Calculated properties

r2SCAN+U predicts that RbYPuCl6 [P-31c] has an energy above the convex hull of 17 meV atom⁻¹ and a ρ_calc of 3.32 g/cc.
r²SCAN gives BaSr2TiO5 [Immm, orthorhombic] (T = 300 K) a third-order force as a percentage of the second-order force for classical thermal displacements of 13, a Γ_4ph as a percentage of Γ_total for heat-carrying phonons of 11 and a percent of lattice heat conduction due to interband phonon tunneling of 10.
r2SCAN+rVV10 with HSE06 band edges predicts that P4/ncc Sr3SiO5(101) on P-3m1 MgAl2C2(10-11) has a valence band offset of Sr3SiO5 with respect to MgAl2C2 of -2.91 eV and a conduction band offset of Sr3SiO5 with respect to MgAl2C2 of 0.18 eV.
r²SCAN predicts that Ba2IrPtAl4 [Amm2] has an Ir–Al nearest-neighbor distance of 2.53 Å, a Pt–Al nearest-neighbor distance of 2.56 Å, a Ba–Ir nearest-neighbor distance of 3.21 Å and a Ba–Pt nearest-neighbor distance of 3.26 Å.